First-principles data

Crystal; Symmetry; System; Method; Remark; Result
GaFe3Zr3Ge2; P-62m, hexagonal; -; r2SCAN; -; theoretical density 7.40 g/cm³
praseodymium monosilicide (PrSi); Pnma, orthorhombic; -; r2SCAN; -; "average Bader charge of Pr 1.25 e; average Bader charge of Si -1.25 e"
Mo2CoSb2O10; C2/c, monoclinic; -; r²SCAN+U; -; volume per atom 13.4 Å^3/atom
ordered Sc0.2Al0.8N; Immm, orthorhombic; under biaxial strain of -3.6% in the (001) plane; HSE06+BSE; -; "Eb (lowest direct exciton) 0.320 eV; lowest optically allowed excitonic transition energy 2.462 eV"
MoGeSi; I4mm, tetragonal; -; MACE-MPA-0 (machine-learned potential); without LO-TO splitting; highest Γ-point phonon frequency 317 cm-1
Ga9Co3Y2; Cmcm, orthorhombic; -; r2SCAN; -; "elastic tensor component C44 82.2 GPa; elastic tensor component C55 78.3 GPa; elastic tensor component C66 68.4 GPa"
Al9Ir2La; I41/amd, tetragonal; -; r2SCAN; -; mean imaginary part of the interband dielectric function from 800 to 2500 nm 43
Ba2PdPt; P21/m; -; r2SCAN; -; "nearest-neighbour Pd–Pt distance 2.86 Å; nearest-neighbour Ba–Pd distance 3.26 Å"
monoclinic Dy2O3; C2/m; holes; r²SCAN+SOC; -; "300 K Seebeck coefficient when doped to 1e+18 carriers per cubic centimeter 706 uV/K; 300 K Seebeck coefficient when doped to 1e+19 carriers per cubic centimeter 509 uV/K; 300 K Seebeck coefficient when doped to 1e+20 carriers per cubic centimeter 320 uV/K; 300 K Seebeck coefficient when doped to 1e+21 carriers per cubic centimeter 164 uV/K"
ZnSnSi2O6; R3, rhombohedral; lattice fixed to that of SnZnGe2O6; HSE06+BSE; -; median of the optical transition energies 7.484 eV
HgCu2SiSe2S2; C2, monoclinic; positive charge carriers (holes); r²SCAN+SOC; The undoped crystal's own electrons and holes change the coefficient by 10 μV/K or more up to 10¹⁸ per cm³ at 600 K and up to 10¹⁹ at 900 K, and the second set's often at heavier doping and lower temperature too. Those values, of which some even have their sign reversed, hang on the gap, and on giving electrons and holes the same relaxation time. r2SCAN usually makes a gap too narrow. HSE06 gives these bands a gap of 1.19 eV; "600 K Seebeck coefficient when doped to 1e+18 carriers per cubic centimeter 229 uV/K; 600 K Seebeck coefficient when doped to 1e+19 carriers per cubic centimeter 489 uV/K; 600 K Seebeck coefficient when doped to 1e+20 carriers per cubic centimeter 310 uV/K; 600 K Seebeck coefficient when doped to 1e+21 carriers per cubic centimeter 158 uV/K"
SrCF; C2/m, monoclinic; positive charge carriers (holes); HSE06+SOC; The holes are so heavy that they may hop rather than move in bands, which the calculation assumes; "300 K Seebeck coefficient when doped to 1e+18 carriers per cubic centimeter 809 uV/K; 300 K Seebeck coefficient when doped to 1e+19 carriers per cubic centimeter 610 uV/K; 300 K Seebeck coefficient when doped to 1e+20 carriers per cubic centimeter 412 uV/K; 300 K Seebeck coefficient when doped to 1e+21 carriers per cubic centimeter 216 uV/K"
RuV3Ta2; R-3m, rhombohedral; -; r2SCAN; -; "DOS at EF with SOC 0.70 per eV per atom; E_coh with spin-orbit coupling 6.16 eV atom⁻¹"
Fe2NaCl8; C2/m, monoclinic; -; r²SCAN+U+rVV10; -; enthalpy of formation -1.04 eV atom⁻¹
UCdPb2O8; Pmmm, orthorhombic; -; r2SCAN; -; "electronic dielectric constant used for the polaron calculation 5.90; ε_static (polaron model input) 16.1; mode-averaged longitudinal polar-optical phonon energy 53 meV"
AlRuNb; P-6m2, hexagonal; -; rMS-RPBEl; -; enthalpy of formation -0.30 eV atom⁻¹
IrFeSrO6; P312, trigonal; -; r²SCAN with the gap of HSE06, with independent particles; -; "k (film, λ = 248 nm) 0.91; 248 nm refractive index (RI) of the film 1.73"
GaBe4Co; F-43m, cubic; double counting: fixed, bands: pbesol, kelvin: 600; PBEsol+DMFT at 600 K with a fixed double counting; -; smaller of the magnetic-ion shares of the valence and conduction band edge states in DMFT, taken as 0 when no gap exists or a wide band sets it 0.00 %
Sn2Ni2Ba2N; C2/m, monoclinic; -; r2SCAN; -; "Ba 5d projected DOS at the Fermi level (states/eV per Ba atom) 0.34; Ni 3d projected DOS at the Fermi level (states/eV per Ni atom) 0.47; Sn 5s projected DOS at the Fermi level (states/eV per Sn atom) 0.023; Sn 5p projected DOS at the Fermi level (states/eV per Sn atom) 0.43; N 2p projected DOS at the Fermi level (states/eV per N atom) 0.28"
Zn (0001)/TiSi2 (111) (C54 type); -; -; r²SCAN+rVV10; -; "work of separation W_sep 1.37 J/m^2; effective work of adhesion min(W_sep, 2γ_metal) 1.15 J/m^2; Young's contact angle 0 degrees; interfacial distance 1.69 Å"
RhFeNa2O6; P21/c, monoclinic; -; r²SCAN+U; -; volume per atom 10.5 Å^3/atom
Sr5CaAl2O8F2; Fmm2; Cr on Al's site; DD-RSH-CAM; -; "transition level ε(-1/0) measured from the VBM 5.29 eV; transition level ε(-1/0) measured down from the CBM 2.52 eV; transition level ε(-2/-1) measured from the VBM 6.71 eV; transition level ε(-2/-1) measured down from the CBM 1.10 eV; transition level ε(-3/-2) measured from the VBM 7.59 eV; transition level ε(-3/-2) measured down from the CBM 0.22 eV"
Ag3Au; I4/mmm, tetragonal; (001) biaxial strain, ε∥ = -3%, ε⊥ = 0; r2SCAN; -; "avg. NN distance rNN 2.818 Å; smallest first-neighbour distance of silver 2.818 Å; first-shell Ag bond distance (max.) 2.861 Å"
PuYCaO6; P-31c, trigonal; -; r²SCAN+U; -; "occupation n_4d per Y atom 1.1; VBM-referenced center of mass of the occupied Y 4d partial DOS -2.24 eV; occupation n_6d per Pu atom 1.6; VBM-referenced center of mass of the occupied Pu 6d partial DOS -3.16 eV; occupation n_5f per Pu atom 4.7; VBM-referenced center of mass of the occupied Pu 5f partial DOS -1.75 eV"
ZnRaO2; P3121, trigonal; -; r²SCAN+SOC; -; "SOC-induced valence-band spin splitting 3 meV; CB spin splitting 0.00 meV"
CrMoHf; Imma, orthorhombic; -; r2SCAN; -; ρ × λ (worst axis) 29.6 ×10⁻¹⁶ Ω m²
GaInAlAsP2; C2221, orthorhombic; -; PET-OMAD-S (machine-learned potential); -; "speed of sound (longitudinal, polycrystalline) 5.242 km/s; transverse sound velocity vt of the polycrystalline aggregate 2.872 km/s; elastic-constant Debye temperature TD 336.8 K"
Mg2CdZnO4; P-4m2; -; optPBE-vdW; -; incompressibility 112 GPa
beta-silicon nitride; -; -; derived from diffusion Monte Carlo on cohesion (with LDA's fixed nodes) and from the RPA on formation and cohesion (on r²SCAN's orbitals); -; RPA underestimate of E_coh 0.25 eV atom⁻¹
RhMg7; R-3m, rhombohedral; -; r2SCAN; -; "real dielectric function ε1(633 nm) -17; imaginary part of the dielectric constant at a wavelength of 633 nm 20"
Ag4Pd2La3; C2/m, monoclinic; -; r2SCAN; -; "plasma frequency ωp 3.34 eV; rms electron group velocity at EF 4.09 ×10⁵ m/s; λ × ρ0 19.3 ×10⁻¹⁶ Ω m²; ωp,min 3.03 eV; largest principal plasma frequency 3.71 eV; resistivity–mean free path product along the best axis 16.0 ×10⁻¹⁶ Ω m²"
NiSc2B6; Pbam, orthorhombic; -; r2SCAN; -; volume per atom 9.2 Å^3/atom